formula, space group, method, result
ScCo2BSi, "Fmm2, #42", HISS, cell volume (20 atoms) 226.9 Å³
Cu2ICl, "P-4m2, #115", GFN1-xTB (tight binding), cell volume 100.2 Å³; number of formula units Z 1
NaCl-type sodium hydride, -, BLYP, unit-cell volume (8 atoms) 113.8 Å³
C12H12CoN10O2S2, "P2_1/c, #14", r2SCAN+rVV10, cell volume V 846.3 Å³; number of atoms in the cell 78; volume per atom 10.85 Å³
SnSiGe2, Amm2, DFT-PBEsol, unit cell volume (16 atoms) 395.3 Å³
Ba2YGaTe5, "Cmc2_1, #36", r2SCAN+rVV10, unit cell volume 1279 Å³; number of atoms in the cell 36; volume per atom 35.54 Å³
RbNbS3, "Amm2, #38", DFT-PBEsol, conventional cell volume (10 atoms) 234.9 Å³; volume per atom 23.49 Å³
Ag2CuPuO6, "C2/m, #12", r2SCAN+U, conventional cell volume 263.2 Å³; number of atoms in the cell 20; volume per atom 13.16 Å³
InB3P2Sb2, P-4m2, MS0, unit cell volume (8 atoms) 144.5 Å³; volume per atom 18.06 Å³
Mg3Ti2B10, "Cmmm, #65", DFT-PBE, volume of the conventional unit cell 273.0 Å³; number of atoms in the cell 30; volume per atom 9.100 Å³
BaZn3In, I4mm, DFT-HSE06, unit-cell volume (10 atoms) 246.8 Å³
La5Ni3Ga2Si3BrF, R3m, DFT-r2SCAN, unit cell volume (hexagonal axes) 1000 Å³; number of atoms in the cell 45
LiPt2, "Fd-3m, #227", DFT-PBEsol, volume of the conventional unit cell 396.4 Å³; number of atoms in the cell 24; volume per atom 16.52 Å³
Pb2TeO6, "P312, #149", DFT-r2SCAN, cell volume 138.4 Å³; number of formula units Z 1; volume per atom 15.38 Å³
In3GaSb4, R3m, DFT-r2SCAN, unit cell volume (hexagonal axes) 808.0 Å³; number of atoms in the cell 24; volume per atom 33.67 Å³
In2Ga3N5, "R3m, #160", DFT (LDA), conventional cell volume (hexagonal axes) 383.6 Å³; number of formula units Z 3; volume per atom 12.79 Å³
ScRh2Si, "I4/mmm, #139", DFT-r2SCAN, cell volume (Z = 2) 114.6 Å³
Ni3Au3Sn2, "Pm, #6", DFT-PBEsol, conventional cell volume (Z = 1) 125.3 Å³; volume per atom 15.66 Å³
rock-salt CaTe, Fm-3m, DFT (LDA), volume of the conventional unit cell (8 atoms) 241.8 Å³; volume per atom 30.22 Å³
TiO2 (titania), "Fd-3m, #227", DFT-PBEsol, cell volume (24 atoms) 580.9 Å³
SrEu2Cl6, "P-3m1, #164", DFT-r2SCAN, cell volume V (Z = 1) 253.1 Å³
full-Heusler ScNi2Sn, -, PET-OMat-S (machine-learned potential), unit-cell volume 244.7 Å³; number of atoms in the cell 16; volume per atom 15.29 Å³
NaCrON, "Pna2_1, #33", DFT-r2SCAN, unit cell volume 211.5 Å³; number of formula units Z 4; volume per atom 13.22 Å³
Hg3SeTe2, "Cc, #9", DFT-r2SCAN, unit cell volume 804.4 Å³; number of formula units Z 4
elpasolite caesium silver antimony chloride, -, HSE06+D3, unit cell volume (40 atoms) 1192 Å³
CaSrTi2O6, "Amm2, #38", DFT (LDA), conventional cell volume 226.7 Å³; number of formula units Z 2
Zr10AlGaSb6, "P-31m, #162", PET-MAD-S 1.6 (machine-learned potential), unit cell volume 383.5 Å³; number of atoms in the cell 18; volume per atom 21.30 Å³
Ti2ZrTaGe4Si4, "C222, #21", DFT-PBEsol, volume of the unit cell 367.9 Å³; number of formula units Z 2; volume per atom 15.33 Å³
Ta2Se3, "P2_1/m, #11", r2SCAN-L, unit cell volume (Z = 2) 205.2 Å³
LaTa2W2O11Cl2, "I4/mmm, #139", r2SCAN+D4, volume of the conventional unit cell 563.4 Å³; number of formula units Z 2; volume per atom 15.65 Å³
MnCo2Sn3, "Cmmm, #65", DFT-r2SCAN, cell volume 214.4 Å³; number of atoms in the cell 12; volume per atom 17.87 Å³
Ag26MgF27, "Fm-3m, #225", DFT-r2SCAN, conventional cell volume 3180 Å³; number of atoms in the cell 216